Formula, Symmetry, System, Method, Result
CsNa2Cd2Cl7, I4/mmm, -, r²SCAN + SOC, spin splitting of the valence band 0.00 meV; spin-splitting coefficient α_VB 0.00 eV Å; SOC-induced conduction-band spin splitting 0.00 meV; SOC-induced spin-splitting parameter α (conduction band) 0.00 eV Å
Cr4BiRbO14, P21/c, lead dopant on a bismuth site, r²SCAN with HSE06 band edges, (+1/-1) defect level above the top of the valence band 1.31 eV; (+1/-1) defect level below the bottom of the conduction band 2.11 eV
LiBrO3, P21, -, r²SCAN+rVV10, magnitude of C_Q(Br) 358 MHz; frequency of the uppermost Br NQR line 179 MHz
C13H12Cl2N4OS, P-1, -, r²SCAN+rVV10, d_NN(H–O) 0.98 Å; d_NN(C–H) 1.08 Å; d_NN(C–N) 1.29 Å; distance between nearest nitrogen atoms 1.37 Å; distance between nearest carbon atoms 1.38 Å; d_NN(C–Cl) 1.73 Å